DFT results

## Mn₁₂Sm₂P₇(101̄0) surface (#174), top layer Mn, then P and Sm and, on the other side, top layer MnP, then Mn
r2SCAN meta-GGA results
mean surface energy: 1.49 J/m²
mean tensile surface stress averaged over directions: 0.0 N/m

## AuTe₂F(100) surface (#8), top layer F, then Te and, on the other side, top layer Te, then Au
r2SCAN+rVV10 results
mean surface energy: 0.29 J/m²
cleavage energy: 35.9 meV/Å²
mean tensile surface stress averaged over directions: 0.1 N/m

## BiPbPd₂(001) surface (#8), top layer Pb, then Pd and, on the other side, top layer Bi, then Pd
r2SCAN meta-GGA results
mean surface energy: 0.52 J/m²
mean tensile surface stress averaged over directions: 1.4 N/m

## GaInCu₂Se₄(102) surface (#82), top layer a half-occupied layer of Se, then Se and, on the other side, top layer a half-occupied layer of Se, then Cu₂InGaSe₂
r2SCAN meta-GGA results
mean surface energy: 0.54 J/m²
mean tensile surface stress averaged over directions: 0.6 N/m

## AlNi₂ScY(101) surface (#44), top layer a half-occupied layer of Al, then Sc and, on the other side, top layer a half-occupied layer of Al, then Y
r2SCAN meta-GGA results
mean surface energy: 1.71 J/m²
mean tensile surface stress averaged over directions: 1.6 N/m

## Ga₂Mn₂Ge(100) surface (#12), top layer Ge, then MnGa and, on the other side, top layer MnGa, then MnGa
r2SCAN meta-GGA results
mean surface energy: 1.14 J/m²
mean tensile surface stress averaged over directions: -0.4 N/m

## Hg2ZnTe3 (Cc), (101) surface, ending in Te over Hg2ZnTe
r2SCAN+rVV10 results
mean surface energy: 0.31 J/m²
mean tensile surface stress averaged over directions: 0.3 N/m

## AgPt₂PdMg₄(101̄1) surface (#166), top layer Mg, then Pt, Mg and Pd and, on the other side, top layer Ag, then Mg
r2SCAN meta-GGA results
mean surface energy: 1.37 J/m²
mean tensile surface stress averaged over directions: 1.4 N/m

## shandite Rh3Sn2S2 (R-3m), (0001) surface, ending in Sn over S and, on the other side, ending in S over Rh3Sn
r2SCAN meta-GGA results
mean surface energy: 0.62 J/m²
mean tensile surface stress averaged over directions: 1.3 N/m

## Ga8As7N (F-43m), (100) surface, ending in 2 Ga over As3N and, on the other side, ending in 2 Ga over 4 As
r2SCAN meta-GGA results
mean surface energy: 0.98 J/m²
mean tensile surface stress averaged over directions: 0.3 N/m

## Ga₈FeTb₂(101) surface (#123), top layer Ga, then Ga and Tb and, on the other side, top layer Ga, then Tb
r2SCAN meta-GGA results
mean surface energy: 1.28 J/m²
mean tensile surface stress averaged over directions: 1.5 N/m

## Bi₄In₃Ca(001) surface (#12), top layer In, then Bi and, on the other side, top layer Bi, then In
r2SCAN+rVV10 results
mean surface energy: 0.42 J/m²
mean tensile surface stress averaged over directions: 0.7 N/m